DFT results

According to phonons at Γ and the response to a field (r²SCAN+rVV10), rhombohedral Bi2GeTe4 (R-3m) (temperature: 600, bands: hse06, carriers: holes, doping: 19) has a static permittivity, as AMSET was given it of 419.4 and a polar phonon's effective energy of 16 meV.
At the r²SCAN+rVV10 level, monoclinic CuClF10 (P21/c) shows an energy above hull of 102 meV/atom, a cohesive energy of 2.03 eV/atom and a density of 3.16 g/cm³.
According to r2SCAN meta-GGA, YSe2 (Immm) has a volume of 24.7 Å³/atom.
According to r²SCAN shifted to the HSE06 gap, monoclinic AgAsS2 (Cc) has a refractive index at long wavelengths of 2.94, an electronic permittivity of 8.62, a refractive index at 589 nm of 3.40, a birefringence at long wavelengths of 0.298, a birefringence at 589 nm of 0.524 and an onset of direct absorption at 1 per μm of 2.21 eV. Measurements on AgAsS2 (smithite, C2/c) find a refractive index of 3.27 (at 589 nm, uncertainty 0.09, strongly birefringent). Measurements on AgAsS2 (trechmannite, R-3) find a size of the birefringence of 0.05 (at 589 nm).
According to r2SCAN meta-GGA, hexagonal ZrFe6Ge6 (P6/mmm) has a nearest neighbours (Fe–Ge) of 2.50 Å, a nearest neighbours (Ge–Ge) of 2.61 Å and a nearest neighbours (Zr–Ge) of 2.75 Å.
At the r²SCAN+U level, triclinic Co8(AsPO7)(P2O7)3 (P1) (remark: the crystal is unstable) shows an energy to give off O2 of 2.52 eV per molecule.
At the HSE06 hybrid DFT level, Rb4US5 (I4) shows a calculated least direct gap of 2.31 eV, a calculated band gap with spin-orbit coupling of 1.81 eV and a calculated least direct gap with spin-orbit coupling of 1.91 eV.
At the r2SCAN meta-GGA level, hexagonal Sn2Te (P63/mmc) shows a density of 6.623 g/cm³, a mean distance to the nearest neighbour of 3.143 Å, a lattice constant a of 4.908 Å, a lattice constant c of 8.774 Å and a mean distance from the Sn site to its 7 nearest neighbours of 3.164 Å.
At the r2SCAN meta-GGA level, CeSF (P4/nmm) (+1.5% biaxial strain in the (001) plane, other dimensions held) (remark: doubtful: the average over energy may be far from the value at the Fermi level itself, and can even change the other way) shows a density of states within about 0.2 eV of the Fermi level of 1.626 states/eV per atom.
According to r²SCAN+rVV10 with HSE06 band edges, Fm-3m NaCl(100) on I4/mcm SrS2(112), fit 3 has a valence offset (film less substrate) of -3.60 eV and a conduction offset (film less substrate) of 0.707 eV.
According to r2SCAN meta-GGA, triclinic LaBi7Ti6O24 (P1) has an electron mass (at 7° from b) of 0.87 m_e and an electron mass (at 7° from the normal to the bc plane) of 0.95 m_e.
According to RPBE, the orthorhombic IrCuAl2(110) surface (Cmme) has an adsorption energy of O by RPBE of -0.76 eV, an adsorption energy of OH by RPBE of -0.75 eV and an adsorption energy of O less that of OH by RPBE of -0.01 eV.
At the r2SCAN meta-GGA level, the orthorhombic Hf3Cu4Si4(121) surface (Immm) (terminated by Cu over Si) shows a surface energy of 1.51 J/m2.
At the DFT-LDA level, trigonal tin(II) sulfide (P3m1) ((0001)-plane biaxial strain: +1.5%) shows an energy relative to the unstrained cell of 2.410 meV/atom and a mean in-plane stress, positive in tension of 0.625 GPa.
According to r2SCAN meta-GGA, hexagonal BaPd3Pt2 (P6/mmm) has a states at the Fermi level of 0.80 per eV per atom.
According to r2SCAN meta-GGA, LaVON2 (P1) has a hole mass (at 22° from the normal to the ac plane) of 0.80 m_e, a hole mass (at 26° from [10−1]) of 1.2 m_e and a hole mass (at 4° from [111]) of 5.7 m_e.